DFT results

amorphous tantalum hafnium oxide (Hf/(Ta+Hf) = 0.33) / r2SCAN+rVV10 (remark: a learned potential made the glass; this method failed its lab check; its conductivities tend to be low) / 100 K thermal conductivity by the Allen-Feldman (AF) method: 0.359 W/m-K / 150 K thermal conductivity by the Allen-Feldman (AF) method: 0.481 W/m-K / 200 K thermal conductivity by the Allen-Feldman (AF) method: 0.573 W/m-K / 250 K thermal conductivity by the Allen-Feldman (AF) method: 0.642 W/m-K / 400 K thermal conductivity by the Allen-Feldman (AF) method: 0.760 W/m-K / 500 K thermal conductivity by the Allen-Feldman (AF) method: 0.800 W/m-K